DFT (LDA) gives Sr5CaSnGeO2 [Amm2] a volume of the unit cell of 479.5 Å³, a number of formula units Z of 2 and a volume per atom of 23.97 Å³. vdW-DF-cx predicts that LaScSb [I4/mmm] has a volume of the unit cell of 337.3 Å³ and a number of formula units Z of 4. DFT-PBE predicts that RuCoAl2 [Fm-3m] has a volume of the unit cell (Z = 4) of 202.2 Å³. PET-OMat-S (machine-learned potential) predicts that AsMn2SbO6 [R3m] has a volume of the unit cell (hexagonal axes, 30 atoms) of 410.8 Å³. DFT-PBEsol predicts that Zn5S4Se [R3m] has a volume of the unit cell (hexagonal axes) of 595.0 Å³ and a number of formula units Z of 3. DFT (r2SCAN) gives In4GaAs3Sb2 [Cm] a volume of the unit cell of 595.2 Å³, a number of formula units Z of 2 and a volume per atom of 29.76 Å³. r2SCAN+rVV10 predicts that Ag2AuTe2 [C2/m] has a volume of the unit cell of 240.5 Å³ and a number of formula units Z of 2. PBE+U predicts that RbCrTi3O8 [Cm] has a volume of the unit cell (Z = 2) of 316.4 Å³ and a volume per atom of 12.17 Å³. SevenNet-0 (machine-learned potential) gives PbSe [P6_3/mmc] a volume of the unit cell (4 atoms) of 149.2 Å³. DFT (r2SCAN) gives Si3GeO8 [Pmmm] a volume of the unit cell of 98.17 Å³ and a number of formula units Z of 1. PBE+D3(BJ) predicts that WMoSe2Te2 [P-6m2] has a volume of the unit cell of 131.5 Å³, a number of formula units Z of 1 and a volume per atom of 21.91 Å³. PET-MAD-S 1.6 (machine-learned potential) gives SnSi4CGe4 [R3m] a volume of the unit cell (hexagonal axes) of 611.5 Å³ and a number of atoms in the cell of 30. DFT (r2SCAN) gives Nb4RuMo3 [P4/mmm] a volume of the unit cell of 131.9 Å³ and a number of atoms in the cell of 8. DFT (r2SCAN) gives RuRh3 [I4/mmm] a volume of the unit cell (Z = 4) of 218.5 Å³. r2SCAN0 predicts that NaAg2AlF6 [R-3] has a volume of the unit cell (hexagonal axes) of 366.8 Å³ and a number of atoms in the cell of 30. DFT (r2SCAN) gives Ni4Sn3Si [P2_1/m] a volume of the unit cell of 248.0 Å³, a number of formula units Z of 2 and a volume per atom of 15.50 Å³. DFT (r2SCAN) predicts that Cs4RbU3O12 [Im-3m] has a volume of the unit cell (Z = 2) of 744.0 Å³ and a volume per atom of 18.60 Å³. DFT-PBEsol gives Sr4HfNb3O12 [P-1] a volume of the unit cell of 260.3 Å³ and a number of formula units Z of 1. rev-vdW-DF2 predicts that CuMnO2 [C2/m] has a volume of the unit cell (Z = 2) of 91.84 Å³ and a volume per atom of 11.48 Å³. r2SCAN+D3(BJ) gives Ca2SbTaO6 [I4/m] a volume of the unit cell (20 atoms) of 269.6 Å³. vdW-DF-cx gives ZnSnO2 [P4mm] a volume of the unit cell (Z = 1) of 64.38 Å³ and a volume per atom of 16.10 Å³. DFT-PBEsol gives InGaTe2 [I4/mcm] a volume of the unit cell of 455.9 Å³ and a number of atoms in the cell of 16. rVV10 predicts that Sc2SiGeTe6 [R3] has a volume of the unit cell (hexagonal axes) of 942.6 Å³ and a number of atoms in the cell of 30. PET-OMat-S+D3(BJ) (machine-learned potential) predicts that Zn2CdS3 [Cmc2_1] has a volume of the unit cell of 508.9 Å³ and a number of atoms in the cell of 24. DFT (LDA) gives MnAl [P4/mmm] a volume of the unit cell (2 atoms) of 24.54 Å³ and a volume per atom of 12.27 Å³. PBE+D3(BJ) predicts that BiSbSTe2 [Cm] has a volume of the unit cell of 296.7 Å³ and a number of formula units Z of 2. DFT (r2SCAN) gives Ta [Fm-3m] a volume of the unit cell of 74.74 Å³, a number of atoms in the cell of 4 and a volume per atom of 18.69 Å³. r2SCAN+D3(BJ) predicts that ZrTeFI [P1] has a volume of the unit cell (16 atoms) of 404.6 Å³ and a volume per atom of 25.28 Å³. vdW-DF2 gives wurtzite MgTe a volume of the unit cell of 143.7 Å³, a number of formula units Z of 2 and a volume per atom of 35.93 Å³. PET-OMAD-S+D3(BJ) (machine-learned potential) predicts that AgNO2 [Imm2] has a volume of the unit cell of 100.2 Å³ and a number of atoms in the cell of 8. HISS gives Sr2VO3 [C2/m] a volume of the unit cell of 169.9 Å³, a number of atoms in the cell of 12 and a volume per atom of 14.16 Å³. MS-B86bl gives ordered W0.5Mo0.5Si [P4mm] a volume of the unit cell (4 atoms) of 55.85 Å³ and a volume per atom of 13.96 Å³.